Simulation summary

When rock-salt SrSe in Fm-3m is calculated with DFT-PBE, the volume of the conventional unit cell (8 atoms) is 250.4 Å³.
We ran DFT-r2SCAN on Zn3Ir in #194 and found that its volume of the conventional unit cell is 108.9 Å³, its number of formula units Z is 2 and its volume per atom is 13.61 Å³.
We ran DFT (LDA) on Ge2Ga2Te5 in #164 and found that its volume of the conventional unit cell (9 atoms) is 232.4 Å³ and its volume per atom is 25.82 Å³.
When AlIn3P2As2 in #6 is calculated with PET-OMAD-S (machine-learned potential), the volume of the conventional unit cell is 203.2 Å³ and the number of formula units Z is 1.
When ScMgS2 in #166 is calculated with BEEF-vdW, the volume of the conventional unit cell (hexagonal axes, 12 atoms) is 215.8 Å³.
When 3R-In2ZnS4 is calculated with r2SCANh, the volume of the conventional unit cell (hexagonal axes) is 485.7 Å³ and the number of formula units Z is 3.
When Ir4YMg in #216 is calculated with PET-MAD-S 1.6 (machine-learned potential), the volume of the conventional unit cell (24 atoms) is 410.8 Å³ and the volume per atom is 17.12 Å³.
We ran AM05 on GaSr5 in #123 and found that its volume of the conventional unit cell (6 atoms) is 266.0 Å³.
We ran r2SCAN+rVV10 on SnTl2ZnP4 in #121 and found that its volume of the conventional unit cell is 394.6 Å³ and its number of atoms in the cell is 16.
When Pd2Ni2Co in #139 is calculated with DFT-PBEsol, the volume of the conventional unit cell is 121.5 Å³ and the number of atoms in the cell is 10.
We ran DFT-r2SCAN on In3LuO6 in #146 and found that its volume of the conventional unit cell (hexagonal axes) is 389.7 Å³ and its number of atoms in the cell is 30.
When Co2KRbO4 in #82 is calculated with DFT-r2SCAN, the volume of the conventional unit cell is 244.5 Å³ and the number of formula units Z is 2.
When ordered Cs0.5K0.5TlO in #2 is calculated with DFT-PBEsol, the volume of the conventional unit cell (12 atoms) is 308.3 Å³.
We ran DFT-r2SCAN on Rh5Mg2SiB2 in #127 and found that its volume of the conventional unit cell is 247.2 Å³ and its number of atoms in the cell is 20.
We ran DFT-r2SCAN on LiHf2O3(BO3) in P21/c and found that its volume of the conventional unit cell is 421.2 Å³ and its number of atoms in the cell is 40.
We ran DFT-r2SCAN on HgLa2S4 in #12 and found that its volume of the conventional unit cell (28 atoms) is 808.9 Å³.